Computed values

r2SCAN+rVV10 run on C17H19ClN2S (space group Pc) finished: unit cell volume = 776.8 Å³, number of formula units Z = 2
r2SCAN+U+rVV10 run on AgMnF4 (space group No. 2) finished: unit cell volume (6 atoms) = 74.46 Å³
DFT (r2SCAN) run on Na2AgUS4 (space group No. 10) finished: unit cell volume (Z = 1) = 174.3 Å³
DFT (r2SCAN) run on Sr2FeMoO6 (space group I4/m) finished: unit cell volume = 245.0 Å³, number of formula units Z = 2, volume per atom = 12.25 Å³
hybrid DFT (HSE06) run on YIrO3 (space group No. 148) finished: unit cell volume (hexagonal axes, 30 atoms) = 375.0 Å³
DFT (r2SCAN) run on Sr2CuO2I (space group No. 166) finished: unit cell volume (hexagonal axes, 18 atoms) = 430.7 Å³
DFT (PBE) run on HfZrSi2 (space group No. 26) finished: unit cell volume = 139.6 Å³, number of atoms in the cell = 8
DFT (r2SCAN) run on Nb3Ga2 (space group No. 127) finished: unit cell volume = 167.4 Å³, number of formula units Z = 2, volume per atom = 16.74 Å³
OFR2 run on Cu2SnS3 (space group No. 9) finished: unit cell volume = 473.3 Å³, number of formula units Z = 4, volume per atom = 19.72 Å³
PET-OMat-S (machine-learned potential) run on LuZr3In2 (space group No. 164) finished: unit cell volume (6 atoms) = 140.0 Å³, volume per atom = 23.34 Å³
r2SCAN+rVV10 run on La4Al3GaO12 (space group No. 2) finished: unit cell volume (20 atoms) = 220.7 Å³, volume per atom = 11.04 Å³
r2SCAN+SOC run on BaCa3Zn4Ge4 (space group No. 12) finished: unit cell volume = 556.4 Å³, number of formula units Z = 2
DFT (PBEsol) run on LiPS2 (space group No. 164) finished: unit cell volume = 64.04 Å³, number of atoms in the cell = 4
PET-OMat-S (machine-learned potential) run on TaNb2 (space group No. 69) finished: unit cell volume (Z = 4) = 219.5 Å³
r2SCAN+U+rVV10 run on AuCrO2 (space group No. 194) finished: unit cell volume = 95.44 Å³, number of formula units Z = 2
DFT-LDA run on HfTi2S6 (space group No. 162) finished: unit cell volume = 166.5 Å³, number of formula units Z = 1, volume per atom = 18.50 Å³
PET-MAD-S 1.6 (machine-learned potential) run on MgHg2Se3 (space group P63mc) finished: unit cell volume = 343.9 Å³, number of formula units Z = 2, volume per atom = 28.66 Å³
DFT (PBE) run on WTiO4 (space group No. 65) finished: unit cell volume = 132.2 Å³, number of atoms in the cell = 12
DFT (r2SCAN) run on ScGa5 (space group No. 65) finished: unit cell volume (12 atoms) = 207.6 Å³
r2SCAN+rVV10 run on CdMnIn4S8 (space group No. 160) finished: unit cell volume (hexagonal axes) = 943.3 Å³, number of formula units Z = 3, volume per atom = 22.46 Å³
PET-OMat-S (machine-learned potential) run on Mg2GaPN4 (space group No. 31) finished: unit cell volume (Z = 2) = 180.5 Å³
r2SCAN+rVV10 run on PrPdI (space group No. 164) finished: unit cell volume (6 atoms) = 190.0 Å³
MS-B86bl run on Ag2Pd2AuSn (space group No. 1) finished: unit cell volume (Z = 1) = 100.9 Å³
HSEsol run on Ruddlesden–Popper Cs2SnI2Cl2 finished: unit cell volume (14 atoms) = 578.6 Å³